Calculated properties

hexagonal N6 Nb5 in P63/mcm
functional: GGA-PBEsol
bulk modulus: 294 GPa

tetragonal Ni3 Rh1 Sc2 Si4 in P-4m2
functional: r²SCAN
shear modulus: 75.8 GPa
Young's modulus: 198 GPa
Poisson ratio: 0.30
density: 5.72 g/cm³
hydrostatic bulk modulus: 168 GPa
universal anisotropy index: 0.18

tetragonal C6 Ti5 Zr1 in P4/mmm, V_Zr^×, 48-atom cell, from the pure elements
functional: r2SCAN+D3(BJ)
formation energy: 9.21 eV

rhombohedral Al1 B1 P2 in R3m, +2% uniaxial strain along [0001]
functional: r²SCAN
lowest optical phonon at the zone centre (negative if imaginary): 150.5 cm⁻¹
mean lattice thermal conductivity at 300 K: 60.88 W/(m K)
lattice thermal conductivity across the c axis at 300 K: 60.18 W/(m K)
lattice thermal conductivity along the c axis at 300 K: 62.27 W/(m K)
mean lattice thermal conductivity at 300 K with a single isotope of each element: 61.85 W/(m K)

hexagonal ordered Cs0.5Li0.5NH2 in P6222
functional: r²SCAN
energy above hull: 0.0 meV/atom
cohesive energy: 3.15 eV/atom
density: 2.98 g/cm³

monoclinic Mg1 Te8 Zr4 in C2/m
functional: r2SCAN+rVV10
calculated band gap: 0.00 eV

orthorhombic B4 V2 Zr1 in Immm
functional: r²SCAN
electrons per atom (filled shells, Zr 4d): 3.1
band centre from the Fermi level (filled shells, Zr 4d): -3.88 eV
electrons per atom (filled shells, V 3d): 3.8
band centre from the Fermi level (filled shells, V 3d): -2.29 eV
electrons per atom (filled shells, B 2p): 2.5
band centre from the Fermi level (filled shells, B 2p): -4.43 eV

trigonal F6 Pt1 Sr1 in P-31c
functional: r2SCAN shifted to the HSE06 gap
onset of direct absorption at 1 per μm: 5.13 eV
calculated onset above band gap: 0.24 eV
onset of direct absorption at 10 per μm: 7.40 eV
direct absorption at 589 nm: 0.00 per μm
efficiency of an ideal solar cell 0.5 μm thick by direct absorption: 0.0 %

monoclinic C10H10N4O4S2 in P21/c
functional: HSE
calculated least direct gap: 3.48 eV
calculated band gap with spin-orbit coupling: 3.35 eV

ScPaS3 in Cmcm
functional: r²SCAN
net magnetic moment: 0.00 μB per atom

triclinic C10H10F6O in P-1
functional: r2SCAN with spin–orbit coupling
valence spin splitting: 0.00 meV
valence spin splitting coefficient α: 0.00 eV Å
conduction spin splitting: 0.00 meV
conduction spin splitting coefficient α: 0.00 eV Å

cubic Fe1 Rh7 in Fm-3m
functional: r²SCAN
formation energy: -0.07 eV per atom

La7Pt2In2 in Imm2
functional: r²SCAN
volume: 32.4 Å³ per atom

rhombohedral Ga1 Te2 Y1 in R-3m
functional: r2SCAN+rVV10
interband ε2 (3 eV): 22
interband ε2 (5 eV): 12

rhombohedral As2 Ge1 Se4 in R-3m, n-type carriers
functional: HSE06 with spin–orbit coupling
highest power factor over relaxation time (with a coefficient of at least 100 microvolt per K, 300 K): 8.0 ×10¹⁰ W/(m K² s)

TiVMoMn in P4mm
functional: r²SCAN
quadrupole coupling size (V): 0.144 MHz
highest NQR line (V): 0.031 MHz
field gradient Vzz (Mo): 4.23 ×10²¹ V/m²
field gradient's asymmetry (Mo): 0.00
quadrupole coupling size (Mo): 2.25 MHz
highest NQR line (Mo): 0.675 MHz

monoclinic Np1 Rb3 S4 in P2/c
functional: r2SCAN+rVV10
electron density of states mass: 3.8 m_e
effective density of conduction states at 300 K: 1.8e+20 per cm³
distance to the next conduction band of its spin: 0.15 eV
hole mass: 8.3 m_e
hole density of states mass: 10 m_e
effective density of valence states at 300 K: 8.2e+20 per cm³

cubic H6 Na2 Pt1 in Fm-3m, Mg_Na, in equilibrium with the phases into which the crystal would decompose
functional: r2SCAN with HSE06 band edges
formation energy with Fermi level at valence band top (charge +1): -2.07 eV
formation energy with Fermi level at valence band top (charge 0): 2.41 eV
formation energy with Fermi level at valence band top (charge -1): 7.05 eV

thenardite-type Ag2SO4
functional: r²SCAN
electron density of states mass: 0.48 m_e
effective density of conduction states at 300 K: 8.3e+18 per cm³
distance to the next conduction band: 2.69 eV
hole mass: 2.1 m_e
hole density of states mass: 3.8 m_e
effective density of valence states at 300 K: 1.8e+20 per cm³

monoclinic F8 K2 Pb3 in C2/m
functional: r²SCAN
distance to the next valence band: 0.09 eV

BaTa2O6 in Pmma
functional: r²SCAN
formation energy: -3.26 eV per atom

Ta4Co2C in Fd-3m
functional: r²SCAN
field gradient Vzz (Co): 1.94 ×10²¹ V/m²
field gradient's asymmetry (Co): 0.00
quadrupole coupling size (Co): 19.7 MHz
highest NQR line (Co): 4.21 MHz
field gradient Vzz (C): -0.09 ×10²¹ V/m²
field gradient's asymmetry (C): 0.00

Fm-3m Au(111) on I-4 ZnAl2Se4(001)
functional: r2SCAN+rVV10 with HSE06 band edges
remark: this method failed a lab check: a barrier's change between two metals on one substrate
electron barrier: 1.92 eV
hole barrier: 1.31 eV

orthorhombic As4 Ga1 In5 Sb2 in C222
functional: HISS
volume: 28.9 Å³ per atom

hexagonal B1 Hf6 Sn2 in P-62m
functional: r²SCAN
plasma frequency: 3.15 eV
rms Fermi velocity: 4.26 ×10⁵ m/s
resistivity times mean free path: 21.3 ×10⁻¹⁶ Ω m²
lowest plasma frequency: 2.00 eV
highest plasma frequency: 4.67 eV
resistivity times mean free path along best axis: 9.86 ×10⁻¹⁶ Ω m²

tetragonal Ga1 Sn1 Zn2 in I-42d
functional: r²SCAN
remark: elastically unstable
elastic constant (C11): 47.1 GPa
elastic constant (C12): 67.6 GPa
elastic constant (C13): 35.4 GPa
elastic constant (C33): 187 GPa
elastic constant (C44): 32.6 GPa
elastic constant (C66): 4.8 GPa

Cd2Mg3S2Te3 in R3m
functional: HLE17
mean electron effective mass: 0.31 electron masses

rhombohedral Ce3 Cs4 Se8 U1 in R-3m
functional: r2SCAN+rVV10
sizes of spin moments (with spin-orbit coupling, Ce): 1.03 μB
sizes of spin moments (with spin-orbit coupling, U): 2.51 μB
net spin moment (with spin-orbit coupling): 5.86 μB per formula unit

LaScO3/CaTi0.25Hf0.75O3 heterojunction, coherently strained to (001)-oriented CaTi0.25Hf0.75O3
functional: a dielectric-dependent hybrid with spin–orbit coupling
hole barrier from the first layer into the second: 0.279 eV
calculated first layer's gap: 6.211 eV
calculated second layer's gap: 5.063 eV

SnCd3STe3 in P3m1, +0.8% biaxial strain in the (11-20) plane
functional: GGA-PBEsol
volume: 33.1 Å³ per atom

BaSe3(001) [P-421m] with a CaO(100) [Fm-3m] overlayer
functional: r2SCAN+rVV10
work of separation: 0.332 J/m²
shortest distance across: 3.07 Å
interface dipole: -0.693 eV

hexagonal Al1 Mg1 S7 Y3 in P63, valence-band holes
functional: HSE06 with spin–orbit coupling
Seebeck coefficient at 300 K (doping 1e+18 per cm³): 495 μV/K
Seebeck coefficient at 300 K (doping 1e+19 per cm³): 305 μV/K
Seebeck coefficient at 300 K (doping 1e+20 per cm³): 153 μV/K
Seebeck coefficient at 300 K (doping 1e+21 per cm³): 40 μV/K